Computed values

hybrid DFT (HSE06) gives CrIn2Se2S2 (Imma, #74) (FM ordering) a calculated band gap of 0.00 eV.

rVV10 gives Sb2SSeTe (C2/m, #12) an energy of formation of -0.26 eV/atom.

Boltzmann equation in r²SCAN predicts that YCuZnAs2 (P3m1, #156) (temperature: 300) has a mean lattice thermal conductivity at 300 K by the Boltzmann equation in r2SCAN of 3.30 W/(m K), a lattice thermal conductivity in its worst direction at 300 K by the Boltzmann equation in r2SCAN of 1.55 W/(m K), a ratio of the best direction's lattice thermal conductivity to the worst's at 300 K by the Boltzmann equation in r2SCAN of 2.70, a mean width of the phonons, as a share of their frequency, at 300 K by the Boltzmann equation in r2SCAN of 3.75 % and a share of the lattice thermal conductivity that is tunnelling between modes at 300 K by the Boltzmann equation in r2SCAN of 4.73 %.

DFT (r2SCAN) predicts that PdSnTe (Pca2_1, #29) has a colour CIELAB (L*) of 81, a colour CIELAB (a*) of 1, a colour CIELAB (b*) of 0.00 and a colour CIELAB (C*) of 1.

DFT (r2SCAN) predicts that SrHg3 (P6_3/mmc, #194) has a superconducting gap of 0.42 meV, a gap spread of 26 %, a London penetration depth of 52 nm, a coherence length of 190 nm, a Sommerfeld coefficient with phonon enhancement of 9.8 mJ/(K² mol of formula units) and a states of both spins at Fermi level of 0.52 per eV per atom.

r²SCAN+rVV10 predicts that K5LiBi2 (P63/mmc) has a nearest neighbours (Li–Bi) of 2.65 Å, a nearest neighbours (K–Li) of 3.53 Å and a nearest neighbours (K–Bi) of 3.54 Å.

DFT (r2SCAN) gives Ba4Nb2WO12 (R3m, #160) a largest Pockels coefficient of 3.77 pm/V, a largest n3r of 38.2 pm/V and a largest n3r over the permittivity along the field of 0.83 pm/V.

r²SCAN+rVV10 gives Cd2ZnS3 (Cmc2_1, #36) a volume of 22.9 Å³/atom.

DFT (r2SCAN) gives the 119Sn Mössbauer spectrum of ScNi4Sn (F-43m) an isomer shift against CaSnO3 or SnO2 (Sn) of 1.50 mm/s and a quadrupole splitting (Sn) of 0.00 mm/s.

DFT (r2SCAN) gives MgZr2Ta (Pmmm) a states at the Fermi level of 1.17 per eV per atom.

DFT (r2SCAN) predicts that MnSc2Se4 (C2/m) (at 300 K) has a cubic forces at classical thermal displacements percent of harmonic of 19, a four phonon percent of heat carrying phonons scattering of 8 and a tunnelling percent of conductivity of 6.

BLYP predicts that Pb6Si3C (I-4m2) (remark: doubtful) has a density of states within about 0.2 eV of the Fermi level of 0.428 states/eV per atom.

DFT (r2SCAN) gives EuMgPd (Pnma) an absorption of a small sphere in water (400 to 700 nm) of 26 μm²/μm³ and an absorption of a small sphere in water (700 to 1350 nm) of 5.5 μm²/μm³.

DFT (r2SCAN) predicts that the (021) surface of Be15Al4O21 (Cm) (remark: may be polar) has a surface energy of 1.84 J/m2.

DFT (r2SCAN) predicts that Ca2Au3Ga5 (Ibam, #72) has a reflectance (450 nm) of 53 %, a reflectance (550 nm) of 61 %, a reflectance (633 nm) of 62 % and a reflectance (650 nm) of 63 %.

DFT (r2SCAN) predicts that TiCoGa2 (Cmcm, #63) has a calculated band gap of 0.00 eV.

r²SCAN+rVV10 gives CuScSnTe3 (Cmcm, #63) an electron density of states mass of 1.2 m_e, an effective density of conduction states at 300 K of 3.1e+19 per cm³, a distance to the next conduction band of 0.32 eV, a hole mass of 0.40 m_e, a hole density of states mass of 0.51 m_e and an effective density of valence states at 300 K of 9.2e+18 per cm³.

DFT (r2SCAN) predicts that a (31-3)-oriented surface of eta2-CuAl has a work function of 4.66 eV.

AM05 gives the (11-20) surface of CoNiCu3 (R3m) (6.2 Å film) (remark: doubtful: it includes the strain energy of another functional's geometry) a surface energy of 2.59 J/m2.

DFT (r2SCAN) predicts that Ba2MgSbO6 (R-3m, #166) has a resistivity times mean free path along worst axis of 117 ×10⁻¹⁶ Ω m² and a spin polarisation of current of -100 %.

DFT (r2SCAN) gives Ti5MoIr4 (P4/mmm, #123) a mean Bader basin volume (Ti) of 9.1 Å³, a mean Bader basin volume (Mo) of 19.5 Å³ and a mean Bader basin volume (Ir) of 21.3 Å³.

DFT (r2SCAN) gives PdCuC (P1, #1) a volume of 12.0 Å³/atom.

DFT (r2SCAN) gives Na2LaBiTe4 (P2/m) (remark: without LO-TO splitting) a top optical phonon of 153 cm-1.

PBEsol+DMFT predicts that a gold-on-platinum substitution (next to 4 Pd and 8 Pt) in MoPt6Pd (P4/mmm, #123) (substitution level 1/24) has a largest lasting moment of a d shell in the paramagnet of 0.259 μB and a largest instantaneous moment of a d shell of 1.810 μB.